DFT results

VWB₂ (space group #44) | PBEsol+DMFT | electronic heat capacity coefficient 5.436 mJ/(mol K²)
C49 titanium disilicide (TiSi2) (space group #63) | DFT-r2SCAN | Cv(50 K) 3.9 J/(mol K) | Cv(100 K) 22.8 J/(mol K) | Cv(200 K) 51.9 J/(mol K) | Cv(298 K) 63.0 J/(mol K) | Cv(600 K) 71.7 J/(mol K) | Cv(1000 K) 73.5 J/(mol K) [measured: TiSi2 (Fddd): heat capacity = 65.5 J/(mol K) (298.15 K)]
InAl₂Sb₃ (space group #9) | r2SCAN+rVV10 | Cv(50 K) 52.8 J/(mol K) | Cv(100 K) 93.0 J/(mol K) | Cv(200 K) 128.4 J/(mol K) | Cv(298 K) 139.2 J/(mol K) | Cv(600 K) 147.0 J/(mol K) | Cv(1000 K) 148.8 J/(mol K)
V₂Pd₃Au₂ (space group #2) | DFT-r2SCAN | cohesive energy (E_coh) 4.23 eV/atom | Fermi-level density of states 0.71 per eV per atom | band value of the electronic specific heat coefficient 11.62 mJ/(mol K²) | density 12.56 g cm⁻³ | formation energy per atom including spin-orbit coupling -0.167 eV/atom